Calculated properties

Q: What does BSE on r2SCAN give for Sc2SeS2 (Fddd) (element: S)?
A: The E_CBM − E_peak for the first S K-edge XANES peak (BSE) is -1.3 eV and the S K-edge linear dichroism is 0.04 Mb.